| crystal | space group | functional | result |
|---|---|---|---|
| CuInSn2P4 | I-4 | PBEsol | cell volume 369.1 Å³; number of atoms in the cell 16 |
| RbWF7 | R3 | PBE | unit cell volume (hexagonal axes) 467.6 Å³; number of atoms in the cell 27 |
| NbMo4 | I4/m | MACE-MPA-0 (machine-learned potential) | cell volume V 161.7 Å³; number of atoms in the cell 10; volume per atom 16.17 Å³ |
| Ca3YPd4 | P4/mmm | MACE-MPA-0 (machine-learned potential) | unit cell volume 176.2 Å³; number of atoms in the cell 8; volume per atom 22.03 Å³ |
| V12Ir3Rh | Fm-3 | PBEsol | unit cell volume 845.3 Å³; number of atoms in the cell 64 |
| w-BN | P63mc | LDA | unit-cell volume 23.10 Å³; number of atoms in the cell 4; volume per atom 5.774 Å³ |
| Ba2LaTaO6 | Pmm2 | PBEsol | unit cell volume (10 atoms) 177.0 Å³; volume per atom 17.70 Å³ |
| ZrNbGe2Sb2 | P4mm | HSE06 | unit-cell volume 118.7 Å³; number of atoms in the cell 6; volume per atom 19.79 Å³ |